a calculation of effective masses (r2SCAN on HSE06's structure, without spin-orbit coupling) run on Ga2GeN4Zn in P-42m, tetragonal finished: minimum eigenvalue of the hole effective-mass tensor = 0.44 m₀, highest hole effective mass in any crystal direction = 1.10 m₀, energy separation between the highest and second-highest valence bands at the VBM k-point = 0.26 eV, smallest splitting between the lowest and next conduction bands near the conduction band minimum = 1.70 eV, smallest energy separation to the next band among states near the valence band maximum = 0.18 eV
a calculation of effective masses (r2SCAN on LDA's structure, without spin-orbit coupling) run on Cs2O3Sn2 in R-3m, rhombohedral finished: minimum eigenvalue of the hole effective-mass tensor = 0.23 m₀, highest hole effective mass in any crystal direction = 0.30 m₀, density of states effective mass of holes mdh = 0.24 m₀, energy separation between the highest and second-highest valence bands at the VBM k-point = 2.25 eV, smallest energy separation to the next band among states near the valence band maximum = 2.15 eV, averaged effective mass of the heavier carrier type (electron or hole) = 0.42 m₀